Calculated properties

CuFeBr3Cl (P1); r2SCAN+U+rVV10; net moment per formula unit: 0.00 μB